Simulation summary

Calculations on LaPd2Cu (Pnma) with r2SCAN yield a number of electrons in occupied 3d states per Cu atom of 9.7 and a centroid of the occupied Cu 3d PDOS (EF = 0) of -2.93 eV.
With r2SCAN, we obtain for Sm3Os (Pnma) a number of electrons in occupied 5d states per Sm atom of 2.1, a centroid of the occupied Sm 5d PDOS (EF = 0) of -1.72 eV, a number of electrons in occupied 5d states per Os atom of 7.2 and a centroid of the occupied Os 5d PDOS (EF = 0) of -2.08 eV.
Calculations on La10Sn3Bi3 (P-62m) with r2SCAN yield a number of electrons in occupied 5d states per La atom of 2.1, a centroid of the occupied La 5d PDOS (EF = 0) of -1.59 eV, a number of electrons in occupied 4f states per La atom of 0.1, a centroid of the occupied La 4f PDOS (EF = 0) of -1.32 eV, a number of electrons in occupied 5s states per Sn atom of 1.4 and a centroid of the occupied Sn 5s PDOS (EF = 0) of -7.00 eV.
Calculations on CuFe(PO4)2 (P2_1/m) with r2SCAN+U yield a number of electrons in occupied 3d states per Cu atom of 9.1, a centroid of the occupied Cu 3d PDOS (E_VBM = 0) of -3.96 eV, a number of electrons in occupied 3d states per Fe atom of 5.6, a centroid of the occupied Fe 3d PDOS (E_VBM = 0) of -5.79 eV, a number of electrons in occupied 3p states per P atom of 1.0 and a centroid of the occupied P 3p PDOS (E_VBM = 0) of -5.20 eV.
Calculations on YGa2Sb (P4/mmm) with r2SCAN yield a number of electrons in occupied 4d states per Y atom of 2.3, a centroid of the occupied Y 4d PDOS (EF = 0) of -2.99 eV, a number of electrons in occupied 4s states per Ga atom of 1.3, a centroid of the occupied Ga 4s PDOS (EF = 0) of -5.56 eV, a number of electrons in occupied 4p states per Ga atom of 1.9 and a centroid of the occupied Ga 4p PDOS (EF = 0) of -3.44 eV.
With r2SCAN, we obtain for HfRh4Si2 (Pnma) a number of electrons in occupied 5d states per Hf atom of 2.8, a centroid of the occupied Hf 5d PDOS (EF = 0) of -3.35 eV, a number of electrons in occupied 4d states per Rh atom of 8.4, a centroid of the occupied Rh 4d PDOS (EF = 0) of -3.29 eV, a number of electrons in occupied 3p states per Si atom of 2.7 and a centroid of the occupied Si 3p PDOS (EF = 0) of -4.80 eV.
With r2SCAN+rVV10, we obtain for C26H24Cl2FeN8O10S2 (P-1) a number of electrons in occupied 3p states per Cl atom of 1.4 and a centroid of the occupied Cl 3p PDOS (E_VBM = 0) of -9.15 eV.
Calculations on Sr2TaWO6 (Fm-3m) with r2SCAN+U yield a number of electrons in occupied 5d states per W atom of 4.0, a centroid of the occupied W 5d PDOS (E_VBM = 0) of -3.83 eV, a number of electrons in occupied 5d states per Ta atom of 2.5, a centroid of the occupied Ta 5d PDOS (E_VBM = 0) of -6.49 eV, a number of electrons in occupied 2p states per O atom of 5.1 and a centroid of the occupied O 2p PDOS (E_VBM = 0) of -5.22 eV.
With r2SCAN, we obtain for Sr3Cu6P5 (Pmmn) a number of electrons in occupied 3d states per Cu atom of 9.7, a centroid of the occupied Cu 3d PDOS (EF = 0) of -3.21 eV, a number of electrons in occupied 3p states per P atom of 4.4 and a centroid of the occupied P 3p PDOS (EF = 0) of -3.24 eV.
Calculations on Ca2Ni4Sb3As (P-4m2) with r2SCAN yield a number of electrons in occupied 3d states per Ni atom of 9.0, a centroid of the occupied Ni 3d PDOS (EF = 0) of -1.89 eV, a number of electrons in occupied 5s states per Sb atom of 1.7, a centroid of the occupied Sb 5s PDOS (EF = 0) of -10.03 eV, a number of electrons in occupied 5p states per Sb atom of 4.0 and a centroid of the occupied Sb 5p PDOS (EF = 0) of -3.63 eV.
Calculations on RbGdMnTe3 (Cmcm) with r2SCAN+rVV10 yield a number of electrons in occupied 4p states per Rb atom of 6.0, a centroid of the occupied Rb 4p PDOS (E_VBM = 0) of -10.94 eV, a number of electrons in occupied 5d states per Gd atom of 1.9, a number of electrons in occupied 4f states per Gd atom of 7.1, a centroid of the occupied Gd 4f PDOS (E_VBM = 0) of -4.99 eV and a number of electrons in occupied 3d states per Mn atom of 5.4.
With r2SCAN, we obtain for TiV2Cu (P4mm) a number of electrons in occupied 3d states per Ti atom of 3.0, a centroid of the occupied Ti 3d PDOS (EF = 0) of -1.40 eV, a number of electrons in occupied 3d states per V atom of 4.0, a centroid of the occupied V 3d PDOS (EF = 0) of -1.39 eV, a number of electrons in occupied 3d states per Cu atom of 9.6 and a centroid of the occupied Cu 3d PDOS (EF = 0) of -3.36 eV.
With r2SCAN, we obtain for SrPd7Sb2P2 (C2/m) a number of electrons in occupied 4d states per Pd atom of 9.3, a centroid of the occupied Pd 4d PDOS (EF = 0) of -3.42 eV, a number of electrons in occupied 5s states per Sb atom of 1.7, a centroid of the occupied Sb 5s PDOS (EF = 0) of -9.65 eV, a number of electrons in occupied 5p states per Sb atom of 3.2 and a centroid of the occupied Sb 5p PDOS (EF = 0) of -4.03 eV.
Calculations on Rh2Zn2Si (P4/mbm) with r2SCAN yield a number of electrons in occupied 4d states per Rh atom of 8.6, a centroid of the occupied Rh 4d PDOS (EF = 0) of -3.26 eV, a number of electrons in occupied 3d states per Zn atom of 10, a centroid of the occupied Zn 3d PDOS (EF = 0) of -7.49 eV, a number of electrons in occupied 3p states per Si atom of 2.8 and a centroid of the occupied Si 3p PDOS (EF = 0) of -4.65 eV.
With r2SCAN, we obtain for CsNbV2O8 (P21/m) a number of electrons in occupied 5p states per Cs atom of 6.0, a centroid of the occupied Cs 5p PDOS (E_VBM = 0) of -5.64 eV, a number of electrons in occupied 4d states per Nb atom of 2.4, a centroid of the occupied Nb 4d PDOS (E_VBM = 0) of -3.59 eV, a number of electrons in occupied 3d states per V atom of 2.9 and a centroid of the occupied V 3d PDOS (E_VBM = 0) of -2.88 eV.
Calculations on Ba3In2 (I4/mmm) with r2SCAN yield a number of electrons in occupied 5p states per Ba atom of 6.0, a centroid of the occupied Ba 5p PDOS (EF = 0) of -14.41 eV, a number of electrons in occupied 5s states per In atom of 1.7, a centroid of the occupied In 5s PDOS (EF = 0) of -5.07 eV, a number of electrons in occupied 5p states per In atom of 2.8 and a centroid of the occupied In 5p PDOS (EF = 0) of -1.09 eV.
With r2SCAN, we obtain for Ca2PdGe3 (Fmmm) a number of electrons in occupied 4d states per Pd atom of 9.5, a centroid of the occupied Pd 4d PDOS (EF = 0) of -3.17 eV, a number of electrons in occupied 4s states per Ge atom of 1.5, a centroid of the occupied Ge 4s PDOS (EF = 0) of -8.70 eV, a number of electrons in occupied 4p states per Ge atom of 3.3 and a centroid of the occupied Ge 4p PDOS (EF = 0) of -2.78 eV.
With r2SCAN, we obtain for Hf5Sn3 (P6_3/mcm) a number of electrons in occupied 5d states per Hf atom of 3.1, a centroid of the occupied Hf 5d PDOS (EF = 0) of -2.03 eV, a number of electrons in occupied 5s states per Sn atom of 1.2, a centroid of the occupied Sn 5s PDOS (EF = 0) of -8.38 eV, a number of electrons in occupied 5p states per Sn atom of 3.0 and a centroid of the occupied Sn 5p PDOS (EF = 0) of -3.23 eV.
With r2SCAN+rVV10, we obtain for CsCrP2Se6S (C2) a number of electrons in occupied 5p states per Cs atom of 6.0, a centroid of the occupied Cs 5p PDOS (E_VBM = 0) of -7.82 eV, a number of electrons in occupied 3d states per Cr atom of 4.7, a centroid of the occupied Cr 3d PDOS (E_VBM = 0) of -1.77 eV, a number of electrons in occupied 3p states per P atom of 2.9 and a number of electrons in occupied 4p states per Se atom of 4.5.
Calculations on CsAs4F13 (I-4) with r2SCAN yield a number of electrons in occupied 2p states per F atom of 5.6 and a centroid of the occupied F 2p PDOS (E_VBM = 0) of -3.20 eV.
Calculations on EuIn2 (P6_3/mmc) with r2SCAN yield a number of electrons in occupied 5d states per Eu atom of 1.6, a centroid of the occupied Eu 5d PDOS (EF = 0) of -2.79 eV, a number of electrons in occupied 4f states per Eu atom of 6.9, a centroid of the occupied Eu 4f PDOS (EF = 0) of -0.37 eV, a number of electrons in occupied 5s states per In atom of 1.0 and a centroid of the occupied In 5s PDOS (EF = 0) of -6.00 eV.
With r2SCAN+U, we obtain for Sr9Cr5O18 (Cmc2_1) a number of electrons in occupied 3d states per Cr atom of 4.0, a centroid of the occupied Cr 3d PDOS (E_VBM = 0) of -3.31 eV, a number of electrons in occupied 2p states per O atom of 5.1 and a centroid of the occupied O 2p PDOS (E_VBM = 0) of -3.32 eV.
With r2SCAN, we obtain for In2Al4O9 (P-3c1) a number of electrons in occupied 2p states per O atom of 5.1 and a centroid of the occupied O 2p PDOS (E_VBM = 0) of -2.38 eV.
Calculations on TlSeO4 (R-3) with r2SCAN yield a number of electrons in occupied 2p states per O atom of 4.8 and a centroid of the occupied O 2p PDOS (E_VBM = 0) of -2.39 eV.